Computed values

DFT-PBEsol predicts that the Mo-Ru-Al compound Mo4Ru5Al in No. 123 has a unit cell volume of 141.3 Å³, a number of atoms in the cell of 10 and a volume per atom of 14.13 Å³.

r2SCAN+U gives Gd7Cu16TaO32 in P1 a unit cell volume (Z = 1) of 630.0 Å³.

DFT (r2SCAN) gives Zn2AsPO7 in No. 8 a unit cell volume (Z = 2) of 251.7 Å³ and a volume per atom of 11.44 Å³.

DFT-PBEsol gives Si5Ge3Sn2 in Cm a unit cell volume of 466.4 Å³ and a number of formula units Z of 2.

DFT (r2SCAN) predicts that SrCu2Sb2 (strontium copper antimonide) in No. 129 has a unit cell volume of 224.3 Å³ and a number of atoms in the cell of 10.

DFT (r2SCAN) predicts that cubic perovskite RbPaO3 has a unit cell volume (Z = 1) of 84.15 Å³ and a volume per atom of 16.83 Å³.

DFT-PBEsol gives the Zr-Cd-Ga compound ZrCdGa2 in No. 123 a unit cell volume of 71.18 Å³ and a number of formula units Z of 1.

PET-OMat-S (machine-learned potential) gives ordered Nb0.75Ta0.25N in No. 187 a unit cell volume (8 atoms) of 87.08 Å³ and a volume per atom of 10.89 Å³.

r2SCAN+D3(BJ) predicts that CsGeAs in No. 156 has a unit cell volume of 92.09 Å³ and a number of atoms in the cell of 3.

DFT (r2SCAN) gives the Hf-Ta-Mo-Pb compound Hf4Ta2Mo4Pb3 in No. 123 a unit cell volume of 267.8 Å³ and a number of atoms in the cell of 13.

DFT (r2SCAN) predicts that the Ac-Ru-In compound Ac2RuIn in No. 59 has a unit cell volume of 249.5 Å³, a number of formula units Z of 2 and a volume per atom of 31.19 Å³.

DFT-PBEsol predicts that CeAuOS in No. 67 has a unit cell volume of 280.2 Å³ and a number of atoms in the cell of 16.

r2SCAN+U predicts that Al3VO6 (aluminum vanadium oxide) in No. 15 has a unit cell volume (Z = 4) of 392.0 Å³.

PW91 predicts that the Au-Bi compound Au5Bi in No. 155 has a unit cell volume (hexagonal axes, 18 atoms) of 353.7 Å³.

PET-OMat-S (machine-learned potential) gives rock-salt GeC in Fm-3m a unit cell volume (8 atoms) of 84.07 Å³ and a volume per atom of 10.51 Å³.

DFT (r2SCAN) gives ordered Mg0.125Cd0.875Te0.0625S0.9375 in No. 123 a unit cell volume of 656.3 Å³, a number of atoms in the cell of 32 and a volume per atom of 20.51 Å³.